DFT results

Q: What does r2SCAN+rVV10 give for a NaF(100)/Lu2O3(100) junction?
A: The W_sep is 1.19 J/m2, the shortest interatomic distance across the interface is 2.13 angstrom and the interface dipole potential is -0.930 eV.

Task: estimate the r2SCAN+rVV10 result for a ZrNi3(0001)/cubic CdSe(111)A junction (remark: this method failed a lab check: work of separation).
Answer: W_sep 2.08 J/m2

Task: estimate the r2SCAN+rVV10 result for P63/mmc InGaO3(0001) on P63/mmc GaSe(0001).
Answer: W_sep 0.27 J/m2, shortest interatomic distance across the interface 3.17 angstrom and interface dipole potential -0.78 eV

Q: What does r2SCAN+rVV10 give for a LiZn(100)/Pt6Si5(001) junction?
A: The W_sep is 2.79 J/m2, the shortest interatomic distance across the interface is 2.42 angstrom and the work function difference (LiZn minus Pt6Si5) is -1.84 eV.

Q: What does r2SCAN+rVV10 give for a Sn2S3(101)/AlP(110) junction?
A: The W_sep is 0.288 J/m2, the shortest interatomic distance across the interface is 2.87 angstrom and the interface dipole potential is -0.313 eV.

Q: What does r2SCAN+rVV10 give for P63/mmc Cr2AlC(0001) on Pna21 LiB3O5(100) (remark: this method failed a lab check: work of separation)?
A: The W_sep is 1.33 J/m2.

Q: What does r2SCAN+rVV10 give for an YbIn(100)/AlInAs2(001) [zincblende (100)] junction (remark: this method failed a lab check: work of separation)?
A: The W_sep is 1.93 J/m2.

Task: estimate the r2SCAN+rVV10 result for a KMgF3(100)/tetragonal ZrO2(001) junction.
Answer: W_sep 0.845 J/m2, shortest interatomic distance across the interface 1.98 angstrom and interface dipole potential -1.60 eV

Task: estimate the r2SCAN+rVV10 result for a SrMg2As2(0001)/BaO(100) junction.
Answer: W_sep 1.05 J/m2, shortest interatomic distance across the interface 1.97 angstrom and interface dipole potential 2.32 eV

Q: What does r2SCAN+rVV10 give for a hexagonal BN(0001)/triclinic HfZrO4(101) [baddeleyite (-101)] junction?
A: The W_sep is 0.530 J/m2, the shortest interatomic distance across the interface is 1.52 angstrom and the interface dipole potential is 0.644 eV.

Task: estimate the r2SCAN+rVV10 result for I-43d Cu15Si4(110) on Im-3m W(110).
Answer: W_sep 4.16 J/m2, shortest interatomic distance across the interface 2.51 angstrom and work function difference (Cu15Si4 minus W) -0.500 eV

Task: estimate the r2SCAN+rVV10 result for a TiGe2(010)/bcc W(111) junction.
Answer: W_sep 4.11 J/m2, shortest interatomic distance across the interface 2.50 angstrom and work function difference (TiGe2 minus W) 0.367 eV

Task: estimate the r2SCAN+rVV10 result for a Na(110)/Nb3B4(001) junction.
Answer: W_sep 1.26 J/m2, shortest interatomic distance across the interface 3.31 angstrom and work function difference (Na minus Nb3B4) -1.12 eV

Q: What does r2SCAN+rVV10 give for a Ta5Si3(110)/FeAs2(010) junction (remark: this method failed a lab check: work of separation)?
A: The W_sep is 2.98 J/m2.

Task: estimate the r2SCAN+rVV10 result for P4/nmm ZrSiSe(001) on P6/mmm NbB2(0001).
Answer: W_sep 2.33 J/m2, shortest interatomic distance across the interface 2.51 angstrom and work function difference (ZrSiSe minus NbB2) 0.319 eV

Task: estimate the r2SCAN+rVV10 result for an Ac2O3(0001)/InP(111)B junction.
Answer: W_sep 0.804 J/m2, shortest interatomic distance across the interface 2.24 angstrom and interface dipole potential -1.51 eV

Q: What does r2SCAN+rVV10 give for R-3m Sb(0001) on P21/c La2SiO5(100) (remark: this method failed a lab check: work of separation)?
A: The W_sep is 0.38 J/m2.

Q: What does r2SCAN+rVV10 give for a SrTl(100)/As2Se3(010) junction (remark: this method failed a lab check: work of separation)?
A: The W_sep is 2.49 J/m2.

Task: estimate the r2SCAN+rVV10 result for a TlF(001)/MgAl2Se4(0001) junction.
Answer: W_sep 0.228 J/m2, shortest interatomic distance across the interface 3.57 angstrom and interface dipole potential 0.0563 eV

Task: estimate the r2SCAN+rVV10 result for a Sb2Se3(101)/Cu2GeSe3(010) junction.
Answer: W_sep 0.265 J/m2, shortest interatomic distance across the interface 2.48 angstrom and interface dipole potential -0.285 eV

Q: What does r2SCAN+rVV10 give for a Sb2S3(100)/Bi2Te2Se(0001) junction?
A: The W_sep is 0.222 J/m2, the shortest interatomic distance across the interface is 3.55 angstrom and the interface dipole potential is 0.0700 eV.

Q: What does r2SCAN+rVV10 give for a SrSe(100)/SrS2(112) junction, coincidence cell 2?
A: The W_sep is 0.627 J/m2, the shortest interatomic distance across the interface is 2.89 angstrom and the interface dipole potential is -0.0727 eV.

Q: What does r2SCAN+rVV10 give for an Au(111)/GeAsSe(001) junction (remark: this method failed a lab check: work of separation)?
A: The W_sep is 0.622 J/m2.

Task: estimate the r2SCAN+rVV10 result for Cr(110) on Al2SiO5(101) (andalusite structure) (remark: this method failed a lab check: a work of adhesion's change between two substrates).
Answer: W_sep 1.51 J/m2, work of adhesion (capped at twice the metal surface energy) 1.51 J/m2 and contact angle (CA) 121 degrees